Compound	Symmetry	Functional	Extinction coefficient κ of the film at a wavelength of 248 nm	Film RI at 248 nm
CrMn2O6Sb	P2_1/c, monoclinic	r2SCAN with the gap of HSE06, with independent particles	0.35	2.49
O4SiV2	Fd-3m, cubic	r2SCAN+U with the gap of HSE06, with independent particles	0.53	2.21